[DFT-PBEsol] ZnCdS2 [I-42d]: unit-cell volume = 348.2 Å³, number of formula units Z = 4, volume per atom = 21.76 Å³
[DFT (LDA)] monoclinic In₃Si₂Bi₂ [C2/m]: unit-cell volume = 359.2 Å³, number of formula units Z = 2
[DFT-PBE] B-alpha cesium tin triiodide: unit-cell volume (5 atoms) = 253.5 Å³, volume per atom = 50.70 Å³
[DFT (LDA)] antifluorite potassium hexabromorhenate(IV) [Fm-3m] (remark: not the ground state): unit-cell volume = 1011 Å³, number of formula units Z = 4